compound, symmetry, functional, result
Ni3Si2, Cmcm, r2SCAN, conventional cell volume (Z = 16) 889.6 Å³; volume per atom 11.12 Å³
B2 Cr1 Si1 W4, "I4/mcm, tetragonal", PBEsol, conventional cell volume (32 atoms) 381.1 Å³
As4 Au2 Eu3 Zn2, "P-3m1, trigonal", r2SCAN, conventional cell volume (11 atoms) 252.7 Å³; volume per atom 22.97 Å³
LiSmEuS3, C2/m, r2SCAN, conventional cell volume 541.7 Å³; number of formula units Z 4
diamond cubic Sn, -, PBEsol, conventional cell volume (8 atoms) 279.7 Å³
Mg4TeO3, P63mc, PBEsol, conventional cell volume (Z = 2) 255.0 Å³
As1 Au1 Cs2 F6, "Fm-3m, cubic", PBE, conventional cell volume 799.3 Å³; number of atoms in the cell 40
C1 Ca1 F1 O3 Rb1, "P-6m2, hexagonal", PBEsol, conventional cell volume (7 atoms) 103.5 Å³
C1 Cu1 N1, "R3m, rhombohedral", rVV10, conventional cell volume (hexagonal axes) 145.3 Å³; number of atoms in the cell 9; volume per atom 16.15 Å³
Ag1 Bi1 P2 S6, "P-1, triclinic", r2SCAN0, conventional cell volume 461.0 Å³; number of formula units Z 2; volume per atom 23.05 Å³
Al5 Bi3 Ga1 P3, "Pmm2, orthorhombic", PET-OMAD-S (machine-learned potential), conventional cell volume (12 atoms) 303.6 Å³; volume per atom 25.30 Å³
Ir1 Li2 Na2 O4, "C2/m, monoclinic", MACE-MPA-0 (machine-learned potential), conventional cell volume (18 atoms) 213.1 Å³
Al2 As2 Ga1 P1, "P3m1, trigonal", r2SCAN, conventional cell volume 132.0 Å³; number of formula units Z 1; volume per atom 22.00 Å³
hexagonal LaCl3, -, SevenNet-0 (machine-learned potential), conventional cell volume (Z = 2) 218.9 Å³
Cu2 Li1 O2 Se2 Sr2, "I4/mmm, tetragonal", r2SCAN+rVV10, conventional cell volume 300.2 Å³; number of formula units Z 2; volume per atom 16.68 Å³
In1 Li2 Rh1, "F-43m, cubic", r2SCAN+rVV10, conventional cell volume 243.2 Å³; number of atoms in the cell 16
B2 CoGa, -, PBEsol, conventional cell volume 22.90 Å³; number of formula units Z 1
Sr2RuNbO6, P63/mmc, r2SCAN, conventional cell volume 513.2 Å³; number of atoms in the cell 40; volume per atom 12.83 Å³
Br6 Ca2 Cd1, "P-31m, trigonal", vdW-DF3-opt2, conventional cell volume 276.0 Å³; number of formula units Z 1
NpCr2Ge2, I4/mmm, rMS-RPBEl, conventional cell volume (10 atoms) 175.7 Å³
Mg1 Mn1 O4 Zn2, "P3m1, trigonal", r2SCAN+U+rVV10, conventional cell volume 96.56 Å³; number of atoms in the cell 8; volume per atom 12.07 Å³
Al3BAsP3, Cm, PET-MAD-S 1.6 (machine-learned potential), conventional cell volume (Z = 2) 300.0 Å³
PdNi2Ge4, R-3m, PBEsol, conventional cell volume (hexagonal axes) 315.7 Å³; number of atoms in the cell 21
Se4 Sn1 V1, "P2/m, monoclinic", PBE+D3(BJ), conventional cell volume (Z = 1) 134.3 Å³
Al1 Mg1 Ru1, "Pmmm, orthorhombic", PET-OMat-S (machine-learned potential), conventional cell volume (Z = 1) 55.59 Å³
Ag1 F6 Pt1 Rb1, "P312, trigonal", PBEsol, conventional cell volume (9 atoms) 173.2 Å³
As2 In3 P1, "I-4m2, tetragonal", PET-OMat-S (machine-learned potential), conventional cell volume 342.7 Å³; number of formula units Z 2; volume per atom 28.56 Å³
Al2 B2 Ca1 O7, "P-6, hexagonal", r2SCAN, conventional cell volume 157.0 Å³; number of atoms in the cell 12
C1 Ca1 N2, "R-3m, rhombohedral", r2SCAN, "conventional cell volume (hexagonal axes, 12 atoms) 173.8 Å³"
Ho2 Se2 Te1, "Fddd, orthorhombic", HSE06, conventional cell volume 2452 Å³; number of formula units Z 16
Al1 Ga6 In1 Sb8, "F-43m, cubic", PET-OMat-S (machine-learned potential), conventional cell volume 1974 Å³; number of formula units Z 4; volume per atom 30.85 Å³
skutterudite RhP3, -, r2SCAN, conventional cell volume 517.1 Å³; number of formula units Z 8